| Crystal | Space group | Case | Functional | Remark | Result | expt. |
|---|---|---|---|---|---|---|
| Cs2CuAuI6 | I4/mmm | - | r2SCAN+rVV10 | - | bandgap pressure coefficient αP -191 meV/GPa; theoretical band gap volume deformation potential 2.96 eV; theoretical direct-gap volume deformation potential aV 2.71 eV; modulus of hydrostatic compression 15.5 GPa | - |
| NaMgHgSb | F-43m | - | HSE06 hybrid DFT | - | theoretical band gap 0.51 eV | - |
| TaAu2 | I4/mmm | (2 1 1) facet | r2SCAN+rVV10 | - | γ_surf 1.73 J/m2 | - |
| Ba2Zn2OSe2F2 | I4/mmm | - | DFT-LDA | - | theoretical band gap 1.49 eV | - |
| ScMg5Pt6 | Cmmm | - | r2SCAN meta-GGA | - | lightness in the CIE L*a*b* color space 83; CIELAB a* 2; CIELAB b* (+ yellow, − blue) 3; colour coordinate C* (CIELAB) 4 | - |
| Sr6HfO8 | Fm-3m | - | r2SCAN meta-GGA | - | κ_lat along the a axis at 300 K from the phonon Boltzmann equation in r2SCAN 4.84 W/(m K); lattice thermal conductivity along the b axis at 300 K (BTE, r2SCAN) 4.84 W/(m K); c-axis lattice thermal conductivity at 300 K from the Boltzmann transport equation with r2SCAN 4.84 W/(m K); mean free path above which phonons carry half of the heat at 300 K (Boltzmann transport, r²SCAN) 44.7 nm; average LTC at 300 K excluding isotope scattering, from r2SCAN Boltzmann transport calculations 4.86 W/(m K); four-phonon contribution to the total scattering rate of heat-carrying phonons at 300 K (BTE, r2SCAN) 4.5 % | - |
| Na2Li2NiCo2W2O11 | C2 | - | r2SCAN+U | the magnetic order is undecided | net spin moment 0.10 Bohr magnetons per atom | - |
| tungstenite (tungsten(IV) sulfide) | P6_3/mmc | substitutional carbon impurity at the sulfur site (C(S)) | HSE06 hybrid DFT | further charges may be stable | zero-phonon line for electron capture in charge state 0 0.87 eV; dFC (electron capture, initial charge state 0) 0.08 eV; mean phonon energy Eph for capture of an electron by the 0 charge state 65 meV; lower limit on the Huang–Rhys factor for electron capture by a center of charge 0 1.3; classical electron capture barrier ΔEb (initial charge 0) 1.88 eV; PL peak position for radiative electron capture by the 0 charge state 0.79 eV | - |
| Sr3Ni2O6 | R-3c | - | HSE06 hybrid DFT | - | theoretical band gap 2.91 eV | - |
| La4CoN | C2/m | - | r2SCAN+rVV10 | - | per-atom electron population of the occupied N(2p) states 3.9; N 2p-band center vs. EF (occupied states) -3.24 eV | - |
| monoclinic WO2 | P21/c | - | revPBE | - | heat of formation -1.73 eV atom⁻¹ | formation enthalpy -589.5 kJ/mol, or -2.037 eV/atom (298.15 K) |
| CsMnF4 | P4/n | - | r2SCAN+U | - | heat of formation -2.98 eV atom⁻¹ | - |
| germanium disulphide | Fdd2 | substitutional bismuth impurity at the germanium site (Bi(Ge)) (site 1 of 2), substitution level 1/12 | N12 | doubtful: it includes the strain energy of another functional's geometry | energy of substitution 1.82 eV | - |
| Li2La2Si3 | Cmcm | electron transport | r2SCAN + spin-orbit coupling | The undoped crystal's own electrons and holes change the coefficient by 10 μV/K or more up to 10²⁰ per cm³ at 300 K, up to 10²¹ at 600 K and up to 10²¹ at 900 K, and the second set's often at heavier doping and lower temperature too. Those values hang on the overlap, and on giving electrons and holes the same relaxation time. r2SCAN can close a real gap. HSE06 gives these bands no gap | thermoelectric power (TEP) at 300 K with doping of 1e+18 per cubic centimetre -11 uV/K; thermoelectric power (TEP) at 300 K with doping of 1e+19 per cubic centimetre -12 uV/K; thermoelectric power (TEP) at 300 K with doping of 1e+20 per cubic centimetre -20 uV/K; thermoelectric power (TEP) at 300 K with doping of 1e+21 per cubic centimetre -29 uV/K | - |
| Ca2MgIn6 | P6/mmm | - | r2SCAN meta-GGA | - | hyperbolic window width 0.00 eV; average interband dielectric loss factor ε″ over the 800–2500 nm band 52 | - |
| Sr3In8Ga3 | Immm | - | r2SCAN meta-GGA | - | per-atom electron population of the occupied In(5s) states 1.2; In 5s-band center vs. EF (occupied states) -5.57 eV; per-atom electron population of the occupied In(5p) states 2.2; In 5p-band center vs. EF (occupied states) -2.90 eV; per-atom electron population of the occupied Ga(4s) states 1.4; Ga 4s-band center vs. EF (occupied states) -5.39 eV | - |
| cadmium polonide | F-43m | (1 1 0) facet, 11.8 Å thin film | N12-SX | - | theoretical band gap 1.15 eV | - |
| ordered Mg0.25Hg0.75Se | P-43m | magnesium-site vacancy (V(Mg)) | HSE06 hybrid DFT | - | transition level (2+/4+) above Ev 0.16 eV; transition level (2+/4+) below Ec 0.60 eV; transition level (2−/0) above Ev 0.64 eV; transition level (2−/0) below Ec 0.13 eV | - |
| BSb0.036N0.964 | P2_1/m | disordered solid solution | r2SCAN+rVV10 | The cell didn't keep the structure that is given, since its atoms moved up to 2.7 Å from their sites and it was strained by 63%, so its values are those of a distorted form | average length of the boron–nitrogen bonds in this structure 2.17 angstrom; average length of the boron–antimony bonds in this structure 2.78 angstrom | - |
| V4Mn2Fe3 | P-3m1 | - | r2SCAN meta-GGA | - | ε1 at 633 nm 4.1; Im(ε) at 633 nm 21 | - |
| Ti3Zn2Ga | P4/mmm | - | PET-OMat-S (machine-learned potential) | - | heat of formation -0.30 eV atom⁻¹ | - |
| BaPdBi2O6 | R3 | - | BEEF-vdW | - | average electron effective mass 1.81 m₀ | - |
| Sr2MnScO6 | Fm-3m | - | r2SCAN+U | - | lightness in the CIE L*a*b* color space 40; CIELAB a* -1; CIELAB b* (+ yellow, − blue) -10; colour coordinate C* (CIELAB) 10 | - |
| Y2IrNi3Ga4 | P-4m2 | neutral gallium-site vacancy (V(Ga)) (site 3 of 3), cell size N_atoms = 30 | DFT (PBEsol) | - | density of electronic states g(E) within roughly 0.4 eV on either side of the Fermi level 0.634 states/eV per atom | - |
| barium metasilicate | R-3m | hole carriers | HSE06 + spin-orbit coupling | - | thermoelectric power (TEP) at 900 K with doping of 1e+18 per cubic centimetre 740 uV/K; thermoelectric power (TEP) at 900 K with doping of 1e+19 per cubic centimetre 542 uV/K; thermoelectric power (TEP) at 900 K with doping of 1e+20 per cubic centimetre 346 uV/K; thermoelectric power (TEP) at 900 K with doping of 1e+21 per cubic centimetre 165 uV/K | - |
| Ba2Nb2O7 | C2/m | at a pressure of 12 GPa | SevenNet-l3i5 (machine-learned potential) | without LO-TO splitting | maximum zone-center phonon frequency (no LO-TO splitting) 832 cm⁻¹ | - |
| YNi(SO4)(OH)3 | Pnma | - | r2SCAN+U | - | energy above the convex hull 0.0 meV atom⁻¹; calculated density 3.76 g/cc | - |
| CaIn2F8 | C2/m | - | r2SCAN meta-GGA | - | C11 138 GPa; C12 47.6 GPa; C13 60.7 GPa; C22 160 GPa; C23 35.5 GPa; C33 76.7 GPa | - |
| Cu2ZnF8 | P4/mcc | - | r2SCAN meta-GGA | - | per-atom electron population of the occupied Zn(3d) states 9.9; centre of gravity of the occupied Zn 3d states with respect to the top of the valence band -3.16 eV; per-atom electron population of the occupied Cu(3d) states 8.8; centre of gravity of the occupied Cu 3d states with respect to the top of the valence band -2.13 eV; per-atom electron population of the occupied F(2p) states 5.6; centre of gravity of the occupied F 2p states with respect to the top of the valence band -2.40 eV | - |
| rhombohedral tetraaluminium tricarbide | - | - | r2SCAN+rVV10 | - | calculated density 3.00 g/cc; energy above the convex hull of competing phases -228 meV atom⁻¹; cohesive energy 5.68 eV atom⁻¹ | density 2.95 g/cm³ (hexagonal, 298 K) |
| WMoSe4 | Cmm2 | interstitial H | r2SCAN+rVV10 with HSE06 band edges | further charges may be stable | donor level (0/1+) above Ev 1.02 eV; donor level (0/1+) below Ec 0.48 eV | - |
| Ni2MnBr6 | C2/m | - | HSE06 hybrid DFT | - | maximum absolute site-projected moment within Mn spheres 4.54 μ_B; maximum absolute site-projected moment within Ni spheres 1.64 μ_B; maximum absolute site-projected moment within Br spheres 0.14 μ_B | - |